Calculated properties

Hf₂ON₂ (C2/m, no. 12) | r2SCAN meta-GGA | volume 13.5 Å³ per atom
A15 V₃Au, calculated at 600 K | r2SCAN meta-GGA | cubic forces at classical thermal displacements percent of harmonic 19 | four phonon percent of heat carrying phonons scattering 7 | tunnelling percent of conductivity 3
(100)-oriented Sr₄BiTe₂Br surface (I4/mmm, no. 139), film 16.4 angstroms in thickness | DFT (PBEsol) | theoretical smallest direct gap 0.928 eV
(102)-oriented YCuAs₂ surface (P4/nmm, no. 129), terminated by CuAs over Y | r2SCAN meta-GGA | work function 3.92 eV
MgHg6Te7 (Cm), As substituting for Te (site 7 of 7), 1 in 21 | HSE06 hybrid DFT | theoretical gap between filled and empty levels 0.000 eV
KIBr₆ (P1̄, no. 2), neutral oxygen interstitial, supercell size: 24 atoms, reference: pure elements | DFT-LDA (remark: doubtful: it includes the strain energy of another functional's geometry) | formation energy -0.09 eV
Sr₆Nb₂O₁₁ (P1, no. 1) | r2SCAN meta-GGA (remark: signs depend on the cell's orientation) | piezoelectric strain coefficient (d31) -0.2 pC/N | piezoelectric strain coefficient (d32) 0.3 pC/N | piezoelectric strain coefficient (d33) -0.2 pC/N | piezoelectric strain coefficient (d34) 0.3 pC/N | piezoelectric strain coefficient (d35) 0.9 pC/N | piezoelectric strain coefficient (d36) -0.6 pC/N
CoRh₄Pt₅ (Pmmm, no. 47) | r2SCAN meta-GGA | bulk modulus 252 GPa
m-lanthanum orthoniobate, lanthanum self-interstitial | r²SCAN with HSE06 band edges | transition level above valence band (+3/+2) 3.52 eV | transition level below conduction band (+3/+2) 1.84 eV
Ni₄Pt₄Cu₅ (I4/m, no. 87) | r2SCAN meta-GGA | formation energy -0.09 eV per atom
Ba₂Pb(OH)₆ (R3̄, no. 148) | HSE06 hybrid DFT | theoretical band gap 3.98 eV
Rb2Au3 (Immm) | r2SCAN meta-GGA | interband ε2 (0.5 eV) 11 | interband ε2 (0.75 eV) 3.9 | interband ε2 (1 eV) 3.0 | interband ε2 (1.25 eV) 8.8 | interband ε2 (1.5 eV) 9.3 | interband ε2 (2 eV) 8.7
Mo₂CoRu (I4/mmm, no. 139) | r2SCAN meta-GGA | nearest neighbours (Mo–Co) 2.68 Å | nearest neighbours (Mo–Ru) 2.68 Å
NbPdBi (I4/mmm) | r2SCAN meta-GGA | quadrupole coupling size (Pd) 10.7 MHz | highest NQR line (Pd) 3.22 MHz | field gradient Vzz (Bi) -27.7 ×10²¹ V/m² | field gradient's asymmetry (Bi) 0.00 | quadrupole coupling size (Bi) 283 MHz | highest NQR line (Bi) 47.1 MHz
4H-carborundum, scandium replacing silicon | HSE06 hybrid DFT | transition level above valence band (0/-1) 0.47 eV | transition level below conduction band (0/-1) 2.67 eV; vs measured: SiC (6H, P63mc): defect level above the valence band = 0.55 eV (for Sc, acceptor, thermal ionisation energy, one of two values, Hall or admittance spectroscopy); SiC (phase not stated): defect level above the valence band = 0.5 eV (for Sc, acceptor, thermal activation energy at low concentration)
NaEuP₂S₆ (P1̄, no. 2) | r2SCAN meta-GGA | site moments (Eu) 6.41 μB